First-principles data

We ran r²SCAN on BaB₄O₇ (Pnma) and found that its free path beyond which half of the heat is carried at 600 K by the Boltzmann equation in r2SCAN is 28.8 nm, its mean lattice thermal conductivity with one isotope of each element at 600 K by the Boltzmann equation in r2SCAN is 5.98 W/(m K) and its share of the heat-carrying phonons' scattering that is by four-phonon collisions at 600 K by the Boltzmann equation in r2SCAN is 6.7 %.